DFT results

According to GGA-PBEsol, ordered GaSb0.25As0.75 in P-43m has a ρ of 5.376 g/cc, an average nearest-neighbor distance ⟨dNN⟩ of 2.490 Å, a length of lattice vector a of 5.781 Å and a mean Sb-site bond distance (CN = 4) of 2.587 Å.